Simulation summary

compound	symmetry	method	result
zinc-blende GaP	F-43m	vdW-DF2	unit cell volume (8 atoms) 181.5 Å³; volume per atom 22.68 Å³
Co₄As₂P₂SeS₃	P1	hybrid DFT (HSE06)	conventional cell volume 167.6 Å³; number of formula units Z 1
Tm₂Te₅	Cmcm	r2SCAN+rVV10	unit cell volume 803.9 Å³; number of atoms in the cell 28; volume per atom 28.71 Å³
C14 Mg₂Y	P6₃/mmc	DFT (r2SCAN)	unit cell volume 312.8 Å³; number of atoms in the cell 12
SAsF3	Pnma	r2SCAN+D3(BJ)	volume of the unit cell 404.8 Å³; number of formula units Z 4; volume per atom 20.24 Å³
Pd₆PH₂	Cmcm	DFT (r2SCAN)	conventional cell volume (36 atoms) 436.7 Å³
VWTaTiC₂	Pm	MACE-MPA-0 (machine-learned potential)	unit cell volume (Z = 2) 151.3 Å³
aluminum antimonide	F4̄3m	PET-MAD-S 1.6+D3(BJ) (machine-learned potential)	volume of the unit cell (Z = 4) 232.6 Å³
SbICl₂	P2₁/c	HSE06+D3	unit cell volume 506.9 Å³; number of formula units Z 4
w-boron nitride	P6₃mc	PET-MAD-S 1.6+D3(BJ) (machine-learned potential)	conventional cell volume (4 atoms) 23.39 Å³; volume per atom 5.847 Å³
InCuBa₂S₄	P2₁	DFT (r2SCAN)	unit cell volume 435.5 Å³; number of formula units Z 2
TlRbCs₂F₄	P2/m	PET-MAD-S 1.6+D3(BJ) (machine-learned potential)	volume of the unit cell (Z = 1) 192.1 Å³
KWSbO6	Cmc21	DFT (r2SCAN)	cell volume V 504.0 Å³; number of formula units Z 4; volume per atom 14.00 Å³
NbCsN₂	Fd3̄m	DFT (r2SCAN)	unit cell volume 703.7 Å³; number of atoms in the cell 32; volume per atom 21.99 Å³
Li2Mg3Si2	R3m	DFT (r2SCAN)	unit cell volume (hexagonal axes) 383.9 Å³; number of formula units Z 3
Mg₂SiTe₄	I4̄2m	SevenNet-l3i5+D3(BJ) (machine-learned potential)	unit cell volume (14 atoms) 461.1 Å³
Al₅Cu₄Ru	C2/m	MACE-MPA-0 (machine-learned potential)	cell volume (Z = 2) 285.8 Å³
Zn₆MgSe₅Te₂	R3m	PET-OMat-S (machine-learned potential)	cell volume (hexagonal axes) 1084 Å³; number of formula units Z 3
CuPt₂Co₅	P3m1	EAM (force field)	cell volume V 96.26 Å³; number of formula units Z 1
Pt₂BaAs	I4̄2d	hybrid DFT (HSE06)	unit-cell volume (16 atoms) 443.1 Å³
Sr2RuCuZn6	C2/m	PET-OMat-S (machine-learned potential)	cell volume 426.2 Å³; number of formula units Z 2
Tl₃Ca	Pm3̄m	CHGNet 0.3.0 (machine-learned potential)	volume of the unit cell (4 atoms) 116.3 Å³
MgAu2F8	C2/m	BEEF-vdW	unit cell volume 338.6 Å³; number of atoms in the cell 22; volume per atom 15.39 Å³
Sn₃Ge₂Pb₇	P3m1	DFT (PBEsol)	cell volume V (Z = 1) 437.3 Å³